Simulation summary

Formula  Symmetry  System  Functional  Remark  Result
Cd2PbS2Te  Imm2, orthorhombic  -  mBEEF  -  electron effective mass 0.49 m₀
olivine MgFeSiO4  -  -  r2SCAN+U  -  RMS atomic displacement (Si, a axis, 298 K) 0.065 Å; rms vibrational amplitude of Si in the b direction at 298 K 0.066 Å; rms displacement of Si along c at 298 K 0.055 Å; RMS atomic displacement (O, a axis, 298 K) 0.079 Å; rms vibrational amplitude of O in the b direction at 298 K 0.080 Å; rms displacement of O along c at 298 K 0.070 Å
LaYAl2  Imm2, orthorhombic  -  r²SCAN  -  E_form -0.39 eV/atom
Cs2Ca9S9BrCl  P4/mmm, tetragonal  -  r²SCAN  -  K_0 35 GPa
sillimanite (Al2SiO5)  -  O vacancy (VO), Wyckoff position 4c at (0.0, 0.25, 0.52), growth conditions giving the defect its lowest formation energy  r2SCAN with HSE06 band edges  further charges may be stable  midgap formation energy 1.01 eV
BiZnO2F  P4mm, tetragonal  temp. 300 K  r2SCAN+rVV10  -  cubic-to-harmonic force ratio in percent at classical thermal displacements 17; four-phonon percentage of the total scattering rate of heat-carrying phonons 16; Wigner coherence term as a percentage of total κ_L 6
Zn3P2S8  P-4n2, tetragonal  -  r²SCAN  signs depend on the cell's orientation  ionic Pockels coefficient r13 -0.90 pm/V; ionic Pockels coefficient r51 -0.93 pm/V
huntite-type NdGa3(BO3)4  -  B vacancy (VB), at (0.44, 0, 0.5), Wyckoff 9e, for the growth condition that minimizes the defect's E_f  r2SCAN with HSE06 band edges  -  charge-state +3 formation energy (E_F at the VB maximum) 1.22 eV; charge-state +2 formation energy (E_F at the VB maximum) 1.44 eV; charge-state +1 formation energy (E_F at the VB maximum) 2.62 eV; charge-state 0 formation energy (E_F at the VB maximum) 4.58 eV; charge-state -1 formation energy (E_F at the VB maximum) 6.56 eV; charge-state -2 formation energy (E_F at the VB maximum) 9.85 eV
La5Sn3N  P63/mcm, hexagonal  -  r²SCAN  -  DOS at E_F with SOC 0.27 per eV per atom
Ba4As2Te  I41/amd  -  r2SCAN+rVV10  -  As quadrupolar coupling constant C_Q (absolute value) 29.2 MHz; highest ν_NQR(As) 16.6 MHz; V_zz(Te) 5.22 ×10²¹ V/m²; quadrupole asymmetry parameter for tellurium 0.00
RbScW2O8  P-3m1, trigonal  -  HSE06  -  calculated bandgap energy 5.75 eV
Heusler Fe2CrSi  -  -  r2SCAN and PBEsol+U  -  max. polar LO freq. 457 cm^-1
Ba2MnPt4Sn3  P-4m2, tetragonal  -  r²SCAN  -  maximum sphere-projected spin moment 4.22 μB
Sr3ZnPtO6  R-3c, rhombohedral  Zn-on-Pt antisite defect (ZnPt), growth conditions most conducive to defect formation  r2SCAN with HSE06 band edges  further charges may be stable  midgap formation energy -0.26 eV
MgMnIrO6  P-31c, trigonal  -  r2SCAN+U  -  DOS at E_F with SOC 0.26 per eV per atom
Cd4ZnSTeSe3  C2, monoclinic  uniaxial strain ε = +0.8% along [010]  PBEsol  -  strain energy 0.139 meV per atom; uniaxial tensile stress (negative in compression) 0.238 GPa